At the r2SCAN level, Sc4Pd3Ge [R-3m] shows a field gradient Vzz (Ge) of -0.82 ×10²¹ V/m², a field gradient's asymmetry (Ge) of 0.00, a quadrupole coupling size (Ge) of 3.87 MHz and a highest NQR line (Ge) of 0.645 MHz.
At the r2SCAN level, NiCuZn2 [Pmmn] shows a field gradient Vzz (Ni) of 0.60 ×10²¹ V/m², a field gradient's asymmetry (Ni) of 0.77, a quadrupole coupling size (Ni) of 2.33 MHz, a highest NQR line (Ni) of 1.28 MHz, a field gradient Vzz (Cu) of -1.27 ×10²¹ V/m² and a field gradient's asymmetry (Cu) of 0.84.
According to r²SCAN+rVV10, CdIn2Br4 [Pbam] has a field gradient Vzz (Cd) of -2.67 ×10²¹ V/m², a field gradient's asymmetry (Cd) of 0.93, a field gradient Vzz (In) of 1.79 ×10²¹ V/m², a field gradient's asymmetry (In) of 0.34, a quadrupole coupling size (In) of 33.3 MHz and a highest NQR line (In) of 5.50 MHz.
According to r2SCAN, Ca3WO5Cl2 [Pnma] has a field gradient Vzz (W) of 28.2 ×10²¹ V/m² and a field gradient's asymmetry (W) of 0.00.
At the r2SCAN level, BaCa2Ga2Al3 [P63/mmc] shows a field gradient Vzz (Al) of 0.58 ×10²¹ V/m², a field gradient's asymmetry (Al) of 0.22, a quadrupole coupling size (Al) of 2.07 MHz and a highest NQR line (Al) of 0.614 MHz.
According to r2SCAN, FeCo3 [P21/m] has a field gradient Vzz (Fe) of 0.92 ×10²¹ V/m² and a field gradient's asymmetry (Fe) of 0.71.
According to r2SCAN, Ca3CuAl3 [C2/m] has a field gradient Vzz (Cu) of -1.94 ×10²¹ V/m², a field gradient's asymmetry (Cu) of 0.11, a quadrupole coupling size (Cu) of 10.3 MHz and a highest NQR line (Cu) of 5.17 MHz.
According to r2SCAN, CaY3Mg8 [P3m1] has a field gradient Vzz (Ca) of 0.02 ×10²¹ V/m².
According to r²SCAN+rVV10, C16H12FNO3 [P-1] has a field gradient Vzz (N) of -6.03 ×10²¹ V/m², a field gradient's asymmetry (N) of 0.31, a quadrupole coupling size (N) of 2.98 MHz, a highest NQR line (N) of 2.47 MHz, a field gradient Vzz (F) of 27.0 ×10²¹ V/m² and a field gradient's asymmetry (F) of 0.23.
At the r²SCAN+U level, CaFeF5 [C2/c] shows a field gradient Vzz (Ca) of -2.41 ×10²¹ V/m², a field gradient's asymmetry (Ca) of 0.58, a quadrupole coupling size (Ca) of 2.38 MHz, a highest NQR line (Ca) of 0.492 MHz, a field gradient Vzz (Fe) of 5.97 ×10²¹ V/m² and a field gradient's asymmetry (Fe) of 0.97.
According to r2SCAN, LiSrSbS3 [P21/c] has a field gradient Vzz (Li) of -0.079 ×10²¹ V/m², a field gradient's asymmetry (Li) of 0.83, a quadrupole coupling size (Li) of 0.076 MHz, a highest NQR line (Li) of 0.042 MHz, a field gradient Vzz (Sr) of -3.23 ×10²¹ V/m² and a field gradient's asymmetry (Sr) of 0.59.
At the r2SCAN level, Au4Zn4Sn [I4/m] shows a field gradient Vzz (Zn) of 1.85 ×10²¹ V/m², a field gradient's asymmetry (Zn) of 0.22, a quadrupole coupling size (Zn) of 5.46 MHz, a highest NQR line (Zn) of 1.62 MHz and a field gradient's asymmetry (Sn) of 0.00.
According to r2SCAN, Ti2RhGa2 [P4/mbm] has a field gradient Vzz (Ga) of 2.44 ×10²¹ V/m², a field gradient's asymmetry (Ga) of 0.44, a quadrupole coupling size (Ga) of 10.1 MHz and a highest NQR line (Ga) of 5.20 MHz.
According to r²SCAN+U, Li2NpMo2O10 [P-1] has a field gradient Vzz (Li) of -0.053 ×10²¹ V/m², a field gradient's asymmetry (Li) of 0.67, a quadrupole coupling size (Li) of 0.051 MHz, a highest NQR line (Li) of 0.027 MHz, a field gradient Vzz (Mo) of 3.37 ×10²¹ V/m² and a field gradient's asymmetry (Mo) of 0.79.
At the r2SCAN level, Mg3TaRh4 [Pmmm] shows a field gradient Vzz (Ta) of 11.4 ×10²¹ V/m², a field gradient's asymmetry (Ta) of 0.04, a quadrupole coupling size (Ta) of 870 MHz and a highest NQR line (Ta) of 186 MHz.
According to r2SCAN, BiSnIrO6 [P-31c] has a field gradient Vzz (Bi) of -12.6 ×10²¹ V/m², a field gradient's asymmetry (Bi) of 0.00, a quadrupole coupling size (Bi) of 128 MHz, a highest NQR line (Bi) of 21.4 MHz, a field gradient Vzz (Sn) of 6.77 ×10²¹ V/m² and a field gradient's asymmetry (Sn) of 0.00.